Calculated properties

We ran DFT-PBE on CdTe (Cmcm) and found that its theoretical density is 4.87 g/cm3, its E_compound − E_competing phases is 128 meV atom⁻¹ and its cohesive energy Ec is 1.92 eV/atom. In the lab, CdTe (F-43m) shows a density of 5.854 g/cm³ (given as specific gravity). In the lab, CdTe (ZnS type, F-43m) shows a cohesive energy of 99 kcal/mol, or 2.15 eV per atom (atomization enthalpy at 298 K, thermochemical cycle). When Sm2O2S (P-3m1) is calculated with DFT-r2SCAN, the theoretical density is 6.80 g/cm3 and the E_compound − E_competing phases is -124 meV atom⁻¹. In the lab, Sm2O2S (P-3m1) shows a density of 6.9 g/cm³ (hexagonal). We ran DFT-r2SCAN on cubic PtCaGe (P213, No. 198) and found that its theoretical density is 7.59 g/cm3, its E_compound − E_competing phases is 37 meV atom⁻¹, its cohesive energy Ec is 4.82 eV/atom and its D(EF) is 0.19 per eV per atom. When monoclinic LiSbS2 (C2/m, No. 12) (no spin) is calculated with DFT-r2SCAN, the theoretical density is 3.56 g/cm3 and the cohesive energy Ec is 3.29 eV/atom. When orthorhombic Co4FeMnGe2 (Amm2, No. 38) is calculated with DFT-r2SCAN, the theoretical density is 8.78 g/cm3, the E_compound − E_competing phases is 50 meV atom⁻¹, the cohesive energy Ec is 4.51 eV/atom and the D(EF) is 0.18 per eV per atom. When rhombohedral Bi8Mg8Gd3 (R-3m, No. 166) is calculated with r²SCAN+rVV10, the theoretical density is 7.08 g/cm3, the E_compound − E_competing phases is 9 meV atom⁻¹, the cohesive energy Ec is 3.06 eV/atom and the D(EF) is 0.18 per eV per atom. When triclinic V2Cs3O5F4 (P1, No. 1) is calculated with DFT-r2SCAN, the theoretical density is 3.72 g/cm3, the E_compound − E_competing phases is 48 meV atom⁻¹ and the cohesive energy Ec is 4.77 eV/atom. We ran DFT-r2SCAN on monoclinic Pd2TaLi (C2/m, No. 12) (no spin) and found that its theoretical density is 11.12 g/cm3, its cohesive energy Ec is 4.77 eV/atom and its D(EF) is 0.431 per eV per atom. When NiAs-type IrTe is calculated with DFT-r2SCAN, the theoretical density is 13.10 g/cm3, the E_compound − E_competing phases is 333 meV atom⁻¹, the cohesive energy Ec is 4.62 eV/atom and the D(EF) is 0.48 per eV per atom. When monoclinic Th2As2O (P21/c, No. 14) is calculated with DFT-r2SCAN, the theoretical density is 9.00 g/cm3, the E_compound − E_competing phases is 115 meV atom⁻¹ and the cohesive energy Ec is 6.32 eV/atom. We ran DFT-r2SCAN on TiPd3 (P63/mmc) and found that its theoretical density is 10.32 g/cm3, its E_compound − E_competing phases is 14 meV atom⁻¹, its cohesive energy Ec is 4.89 eV/atom and its D(EF) is 0.46 per eV per atom. We ran DFT-r2SCAN on Cu3Au3Si (R-3m) and found that its theoretical density is 13.05 g/cm3, its E_compound − E_competing phases is 96 meV atom⁻¹, its cohesive energy Ec is 3.75 eV/atom and its D(EF) is 0.37 per eV per atom.